PtIr₂La₅ (Cmcm, No. 63) by r2SCAN => energy above hull 71 meV/atom, cohesive energy 5.71 eV/atom, states at Fermi level 0.64 per eV per atom, unenhanced Sommerfeld coefficient 12.00 mJ/(mol K²), density 7.69 g/cm³, formation energy with spin-orbit coupling -0.728 eV/atom
Be₂Ir (Cmcm, No. 63) by r2SCAN => energy above hull 0.0 meV/atom, cohesive energy 5.52 eV/atom, states at Fermi level 0.18 per eV per atom, unenhanced Sommerfeld coefficient 1.29 mJ/(mol K²), density 11.58 g/cm³, formation energy with spin-orbit coupling -0.599 eV/atom
Sn₂Ta₂ZrHf (I4mm, No. 107) by r2SCAN => energy above hull 18 meV/atom, cohesive energy 6.09 eV/atom, states at Fermi level 0.44 per eV per atom, unenhanced Sommerfeld coefficient 6.18 mJ/(mol K²), density 11.47 g/cm³, formation energy with spin-orbit coupling -0.346 eV/atom
VO(SeO₃) (vanadyl selenite) (P2₁/c, No. 14) by r2SCAN+U => isochoric heat capacity (50 K) 17.4 J/(mol K), isochoric heat capacity (100 K) 45.6 J/(mol K), isochoric heat capacity (200 K) 86.4 J/(mol K), isochoric heat capacity (298 K) 109.2 J/(mol K), isochoric heat capacity (600 K) 135.6 J/(mol K), isochoric heat capacity (1000 K) 144.0 J/(mol K)
Zn₃Cu (Pmmn, No. 59) by r2SCAN => energy above hull 3 meV/atom, cohesive energy 2.16 eV/atom, states at Fermi level 0.21 per eV per atom, unenhanced Sommerfeld coefficient 1.96 mJ/(mol K²), density 8.21 g/cm³
SnPdNb₆ (Cmmm, No. 65) by r2SCAN => energy above hull 69 meV/atom, cohesive energy 5.88 eV/atom, states at Fermi level 0.87 per eV per atom, unenhanced Sommerfeld coefficient 16.40 mJ/(mol K²), density 9.08 g/cm³, formation energy with spin-orbit coupling -0.140 eV/atom
D022 VAl3 (I4/mmm), +2% biaxial strain in the (110) plane by PBEsol+DMFT => electronic heat capacity coefficient γ 3.260 mJ/(mol K²)
Y₃SbAs₂ (P3̄m1, No. 164) by r2SCAN+rVV10 => energy above hull 18 meV/atom, cohesive energy 5.33 eV/atom, states at Fermi level 0.11 per eV per atom, unenhanced Sommerfeld coefficient 1.62 mJ/(mol K²), density 5.72 g/cm³, formation energy with spin-orbit coupling -1.673 eV/atom